First-principles data

MnAlSiN3 (Cc) | r²SCAN | volume of the unit cell (24 atoms): 255.6 Å³ | volume per atom: 10.65 Å³
Na3La(O2)3 (P1) | r²SCAN | volume of the unit cell (40 atoms): 504.0 Å³ | volume per atom: 12.60 Å³
CuZn26O27 (I4/mmm) | r2SCANh | volume of the unit cell: 1040 Å³ | number of atoms in the cell: 108 | volume per atom: 9.630 Å³
ZnIn2Se4 (P3m1) | r2SCAN+rVV10 | volume of the unit cell: 182.5 Å³ | number of atoms in the cell: 7
MgBr2 (R-3m) | rVV10 | volume of the unit cell (hexagonal axes): 243.2 Å³ | number of atoms in the cell: 9
C5H4 (P1) | r2SCAN+rVV10 | volume of the unit cell (Z = 5): 366.8 Å³ | volume per atom: 8.150 Å³
Ni4SiGe (Pmn21) | PBEsol | volume of the unit cell: 132.5 Å³ | number of formula units Z: 2 | volume per atom: 11.04 Å³
SnPtS4 (P-3m1) | PET-OMAD-S+D3(BJ) (machine-learned potential) (remark: doubtful: it relaxed to a cell whose proportions differ from the given one's by over 8%) | volume of the unit cell: 109.8 Å³ | number of formula units Z: 1
LaBi2SbO6 (P21) | r²SCAN | volume of the unit cell: 363.2 Å³ | number of formula units Z: 2 | volume per atom: 18.16 Å³
Sr2Ga3 (Cmcm) | HSE06 | volume of the unit cell: 567.9 Å³ | number of formula units Z: 4
Y4RuSe2 (Cmcm) | r2SCAN+rVV10 | volume of the unit cell (Z = 4): 705.9 Å³ | volume per atom: 25.21 Å³
CaCdI4 (C2/m) | PET-OMat-S+D3(BJ) (machine-learned potential) | volume of the unit cell: 451.6 Å³ | number of atoms in the cell: 12